First-principles data

## PuO (R-3m), +1.6% uniaxial strain along [1-100]
MACE-MPA-0 (machine-learned potential) results
volume: 15.4 Å³/atom